DFT results

tetragonal BeNi6Si in P4/mmm, gap: HSE06 by r2SCAN, with independent particles → absorber thickness for OD = 3 at λ = 193 nm 57 nm, n (film, λ = 193 nm) 1.58, film k at 193 nm 1.91